DFT results

Calculations on Sr3In2As4 (C2/m) with DFT-HSE06 yield a unit cell volume (Z = 2) of 556.4 Å³.
Calculations on RbZr2N3 (I4/mmm) with DFT-r2SCAN yield a unit cell volume (Z = 2) of 192.6 Å³.
Calculations on LuScIn2 (P4/mmm) with r2SCAN+SOC yield a unit cell volume of 93.48 Å³ and a number of formula units Z of 1.
Calculations on Ca2Ag5Al2 (P4/mmm) with DFT-PBEsol yield a unit cell volume of 182.0 Å³ and a number of atoms in the cell of 9.